SrReH9 in P63/mmc | DFT (PBE) | volume of the conventional unit cell 203.7 Å³ | number of atoms in the cell 22
Mg2Al2Se5 in P-3m1 | r2SCAN+rVV10 | volume of the conventional unit cell 207.9 Å³ | number of atoms in the cell 9 | volume per atom 23.10 Å³
TaY₄RbO₉ in #11 | r2SCAN+rVV10 | volume of the conventional unit cell 856.8 Å³ | number of atoms in the cell 60
MoWNbS₆ in #8 | GFN1-xTB (tight binding) (remark: doubtful: it relaxed to a cell whose proportions differ from the given one's by over 8%) | volume of the conventional unit cell 300.2 Å³ | number of atoms in the cell 18